AcCuF6 (C2/m), at 2.5 GPa | HSE06 | highest zone-centre vibration of the computed cell: 599.3 cm⁻¹ | largest spin moment on one atom: 1.310 μB
HfTiO₄ (Pmn2₁) | PBEsol | highest zone-centre vibration of the computed cell: 680.6 cm⁻¹
Cd2ZnSeS2 (Cmc21) | PBEsol | highest zone-centre vibration of the computed cell: 306.7 cm⁻¹
HgPb2I4 (C2/m) | PBEsol | highest zone-centre vibration of the computed cell: 115.3 cm⁻¹